{"compound": "FeCoHfSi2", "space_group": "I-4m2", "system": "substitutional Au impurity at the Co site, 1 out of 5", "method": "hybrid DFT (HSE06)", "remark": "doubtful: it includes the strain energy of another functional's geometry", "substitutional energy [eV]": 1.3}
{"compound": "wolframite-type MgWO4", "system": "substitutional Sb impurity at the W site, 1 out of 4", "method": "DFT (r2SCAN)", "remark": "doubtful", "substitutional energy [eV]": 5.3}
{"compound": "Sc3HfPd4", "space_group": "R-3m", "system": "substitutional Zr impurity at the Hf site, 1 out of 4", "method": "rev-vdW-DF2", "remark": "doubtful: it includes the strain energy of another functional's geometry", "substitutional energy [eV]": 0.2}
{"compound": "SnPSe3", "space_group": "P21/c", "system": "substitutional Ga impurity at the Sn site, 1 out of 8", "method": "MACE-MPA-0 (machine-learned potential)", "substitutional energy [eV]": 0.4}
{"compound": "WTe2", "system": "Bi substituting for Te in a sheet, 1 in 24", "method": "hybrid DFT (HSE06)", "remark": "doubtful: it includes the strain energy of another functional's geometry", "substitutional energy [eV]": 1.8}
{"compound": "HP2-SiS2", "system": "substitutional Cu impurity at the Si site (site 2 of 3), 1 out of 12", "method": "DFT-PBEsol", "substitutional energy [eV]": 3.7}
{"compound": "Mg2ZrPt9", "space_group": "P4/mmm", "system": "substitutional Zn impurity at the Pt site (site 1 of 4), 1 out of 18", "method": "DFT (r2SCAN)", "substitutional energy [eV]": 0.2}
{"compound": "Hg2Zn4STe5", "space_group": "P1", "system": "Cu substituting for Zn (site 4 of 4), 1 in 12", "method": "DFT (r2SCAN)", "substitutional energy [eV]": 1.3}
{"compound": "Ga2SeS", "system": "substitutional I impurity at the Se site in a sheet, 1 out of 8", "method": "r²SCAN+D4", "remark": "doubtful: it includes the strain energy of another functional's geometry", "substitutional energy [eV]": 1.8}
{"compound": "CaMgAl", "space_group": "P-62m", "system": "substitutional In impurity at the Al site (next to 6 Ca and 3 Mg), 1 out of 9", "method": "DFT-PBEsol", "substitutional energy [eV]": -0.6}
{"compound": "Ag2CdSiS4", "space_group": "Pmn21", "system": "Se substituting for S (site 1 of 3), 1 in 16", "method": "hybrid DFT (HSE06)", "remark": "doubtful: it includes the strain energy of another functional's geometry", "substitutional energy [eV]": 0.2}
{"compound": "ScTlGeBr6", "space_group": "P312", "system": "substitutional Pb impurity at the Tl site, 1 out of 6", "method": "DFT (r2SCAN)", "substitutional energy [eV]": 1.7}